Simulation summary

Q: What does r²SCAN give for Sr2Ni5Ge4 in C2/m, no. 12?
A: The real part of the dielectric constant at a wavelength of 633 nm is -3.2 and the imaginary relative permittivity (2nk) at 633 nm is 14.

Q: What does HSE give for an isolated sheet of scandium oxyiodide (ScOI)?
A: The E_vac − E_CBM is 3.25 eV.